First-principles data

Calculations on tetragonal HgRhHf4 (P4/mmm, No. 123) with PBEsol yield a G-modulus of 55 GPa and a Young modulus of 145 GPa.
Calculations on RhPd9Pt2 (P4/mmm) with r2SCAN yield a G-modulus of 65.4 GPa, a Young modulus of 177 GPa, a Poisson's ratio (μ) of 0.35, a calculated density of 13.4 g/cm3, a bulk modulus B of 199 GPa and an A^U of 0.97.
Calculations on BaCr3(BO3)4 (R32) with r2SCAN+U yield a G-modulus of 72.1 GPa, a Young modulus of 189 GPa, a Poisson's ratio (μ) of 0.31, a calculated density of 4.30 g/cm3, a bulk modulus B of 157 GPa and an A^U of 1.1.
Calculations on monoclinic Al18Ni3Co5 (Cm, No. 8) with r2SCAN yield a G-modulus of 97.9 GPa, a Young modulus of 238 GPa, a Poisson's ratio (μ) of 0.22, a calculated density of 4.50 g/cm3, a bulk modulus B of 139 GPa and an A^U of 0.08.
With r2SCAN, we obtain for hexagonal RhAgO2 (P63/mmc, No. 194) a G-modulus of 39.2 GPa, a Young modulus of 109 GPa, a Poisson's ratio (μ) of 0.39, a calculated density of 7.91 g/cm3, a bulk modulus B of 160 GPa and an A^U of 3.7.
With r2SCAN, we obtain for Mg6Ir7Al16 (Fm-3m) a G-modulus of 68.9 GPa, a Young modulus of 178 GPa, a Poisson's ratio (μ) of 0.29, a calculated density of 6.93 g/cm3, a bulk modulus B of 140 GPa and an A^U of 0.46.
With r2SCAN, we obtain for monoclinic Cu5Fe (C2/m, No. 12) a G-modulus of 57.5 GPa, a Young modulus of 154 GPa, a Poisson's ratio (μ) of 0.34, a calculated density of 8.91 g/cm3, a bulk modulus B of 160 GPa and an A^U of 1.8.
With r2SCAN, we obtain for hexagonal InTi4GeC2 (P-6m2, No. 187) a G-modulus of 111 GPa, a Young modulus of 267 GPa, a Poisson's ratio (μ) of 0.20, a calculated density of 5.91 g/cm3, a bulk modulus B of 150 GPa and an A^U of 0.00.
Calculations on hexagonal SnY3N2 (P63/mmc, No. 194) with r2SCAN+rVV10 yield a G-modulus of 79 GPa and a Young modulus of 194 GPa.
With r2SCAN, we obtain for Sc5Se4S (R-3m) a G-modulus of 49 GPa and a Young modulus of 125 GPa.
With r2SCAN+U, we obtain for inverse spinel nickel manganite (P4122, No. 91) a G-modulus of 58 GPa and a Young modulus of 158 GPa.
Calculations on tetragonal HgMgTe2 (I-42d, No. 122) with r2SCAN+rVV10 yield a G-modulus of 13.0 GPa, a Young modulus of 35.2 GPa, a Poisson's ratio (μ) of 0.36, a calculated density of 5.86 g/cm3, a bulk modulus B of 40.5 GPa and an A^U of 1.1.